Within DFT (r2SCAN), CaAgAlF6 in P-31c is found to have a m*_DOS (electrons) of 0.61 m₀, an electron effective density of states (Nc) at 300 K of 1.2e+19 cm⁻³, an energy of the next conduction band above the lowest one of 1.22 eV, a valence band DOS mass of 50 m₀, an effective density of states for holes at T = 300 K of 8.9e+21 cm⁻³ and a VB1–VB2 splitting of 0.00 eV.